Task: estimate the r2SCAN+rVV10 result for Pb2Sb2Te5 [P-3m1].
Answer: exfoliation energy (E_exf) 19.8 meV/Å², E_exf per atom 37 meV/atom and IE (monolayer) 5.26 eV

Task: estimate the r2SCAN+rVV10 result for RbSnH [P2_1/m].
Answer: exfoliation energy (E_exf) 20.9 meV/Å², E_exf per atom 90 meV/atom and IE (monolayer) 2.45 eV

Task: estimate the r2SCAN+rVV10 result for KSr2Cr4P4 [C2/m].
Answer: exfoliation energy (E_exf) 29.6 meV/Å² and exfoliation energy per unit area without the van der Waals term 21.1 meV/Å²

Q: What does r2SCAN+rVV10 give for AlS [C2/m]?
A: The exfoliation energy (E_exf) is 13.9 meV/Å², the E_exf per atom is 44 meV/atom, the IE (monolayer) is 5.26 eV and the 1L electron affinity is 3.22 eV.

Task: estimate the r2SCAN+rVV10 result for MnZrTe4 [P2/m].
Answer: exfoliation energy (E_exf) 21.0 meV/Å², E_exf per atom 93 meV/atom, N(EF) of the monolayer 0.46 per eV per atom, work function of the layer 5.12 eV and net magnetic moment of the monolayer 3.25 μB per formula unit

Q: What does r2SCAN+rVV10 give for AgP15 [P-1]?
A: The exfoliation energy (E_exf) is 24.9 meV/Å², the E_exf per atom is 47 meV/atom, the IE (monolayer) is 5.39 eV and the 1L electron affinity is 4.05 eV.